Computed values

WS₂ (space group R3̄m, #166) / optB88-vdW / volume of the conventional unit cell (hexagonal axes) 164.9 Å³ / number of formula units Z 3